Calculated properties

Calculations on SrGa₂P₄O₁₄ (P1̄, #2) with DFT-r2SCAN yield a rms displacement at 298 K (P, a) of 0.064 Å, a rms displacement at 298 K (P, b) of 0.064 Å, a rms displacement at 298 K (P, c) of 0.068 Å, a rms displacement at 298 K (O, a) of 0.089 Å, a rms displacement at 298 K (O, b) of 0.090 Å and a rms displacement at 298 K (O, c) of 0.088 Å.
Calculations on Mg₂V₂O₇ (magnesium pyrovanadate) (C2/m, #12) ((100) plane strained biaxially by -1.5%, remaining dimensions unchanged) with DFT-PBEsol yield a lowest optical phonon at the zone centre (negative if imaginary) of 67.33 cm⁻¹, a mean electronic relative permittivity of 4.449 and a long-wavelength refractive index (mean over directions) of 2.109.